Simulation summary

Crystal  Space group  Theory  Result  measured
NH4MnAs3S6  R3, No. 146  r2SCAN  S_vib at 50 K 50 J/(mol K); S_vib at 100 K 138 J/(mol K); S_vib at 200 K 285 J/(mol K); S_vib at 298 K 388 J/(mol K); S_vib at 600 K 592 J/(mol K); S_vib at 1000 K 756 J/(mol K)  -
Rh4VGe2  R-3m, No. 166  r2SCAN  convex hull distance ΔE_hull 36 meV/atom; atomization energy per atom 5.37 eV per atom; total DOS at the Fermi energy 0.26 per eV per atom; unenhanced Sommerfeld coefficient γ 4.27 mJ/(mol K²); density ρ 9.86 g cm⁻³  -
Ni3B  Pnma, No. 62  r2SCAN  Cv(50 K) 11.6 J/(mol K); Cv(100 K) 39.6 J/(mol K); Cv(200 K) 70.4 J/(mol K); Cv(298 K) 83.2 J/(mol K); Cv(600 K) 94.8 J/(mol K); Cv(1000 K) 98.0 J/(mol K)  heat capacity = 89.6 J/(mol K) (298 K)
beta-LiAsSe2  -  r2SCAN  Cv(50 K) 35.6 J/(mol K); Cv(100 K) 67.2 J/(mol K); Cv(200 K) 88.8 J/(mol K); Cv(298 K) 94.4 J/(mol K); Cv(600 K) 98.4 J/(mol K); Cv(1000 K) 99.2 J/(mol K)  -